Simulation summary

We ran r2SCAN+rVV10 with HSE06 band edges on ThNi2 (0001) deposited on AlF3 (01-12) (remark: this method failed a lab check: a barrier's change between two metals on one substrate) and found that its electron barrier is 3.02 eV and its hole barrier is 7.72 eV.
We ran r2SCAN+U, with HSE06's ε∞ on AlTi2O5 [Cmcm] and found that its highest vibration at Γ, with the longitudinal shift is 891 cm⁻¹.
When tetragonal SnPb3Te4 (110) [P4/mmm] (SnPb3Te4-terminated, with SnPb3Te4 beneath) is calculated with r2SCAN+rVV10, the surface energy is 0.3 J/m².
We ran DFT-HSE06 on Se on P's site in Sr3P14 [P21/c] (site 4e at 0.43 0.55 0.82) and found that its transition level above valence band (+1/0) is 1.69 eV, its transition level below conduction band (+1/0) is 0.85 eV, its transition level above valence band (0/-1) is 1.79 eV and its transition level below conduction band (0/-1) is 0.75 eV.
We ran DFT-HSE06 on neutral antisite antimony on the arsenic sublattice (Sb_{As}) (site 1 of 2) in orthorhombic In3PAsSb [Pmm2] (supercell of 24 atoms) and found that its calculated widest gap near the Fermi level is 0.426 eV and its calculated gap between filled and empty levels is 0.426 eV.
We ran DFT-r2SCAN on orthorhombic MgB2C2 [Cmce] and found that its volume is 10 Å³ per atom.
When monoclinic Ag2Y5 (20-1) [C2/c] is calculated with DFT-r2SCAN, the surface energy is 1.1 J/m².
We ran r2SCAN with HSE06 band edges on fluorine-site oxygen (O_{F}) in rutile magnesium fluoride and found that its emission width at 300 K (hole capture at charge -1) is 0.86 eV.
We ran DFT-r2SCAN on a neutral vacancy on the uranium sublattice (V_{U}) in orthorhombic AgUCsSe3 [Cmcm] (36-atom cell, μi = μi(pure element)) (remark: doubtful: it includes the strain energy of another functional's geometry) and found that its formation energy is 5.1 eV.
We ran DFT-r2SCAN on the (31-2) surface of SrRuO3 [C2/m] (ending in SrRuO3 over SrRuO3) and found that its surface energy is 1.0 J/m².
We ran r2SCAN+rVV10 on orthorhombic GaOF [Pmmn] and found that its electron mass (along b) is 0.35 m_e, its electron mass (along a) is 0.36 m_e and its electron mass (along c) is 0.46 m_e.
We ran r2SCAN+rVV10 with HSE06 band edges on ErSb (100) deposited on RuSi (100) (remark: this method failed a lab check: a barrier's change between two metals on one substrate; 4f levels left out) and found that its electron barrier is 0.434 eV and its hole barrier is 0.263 eV.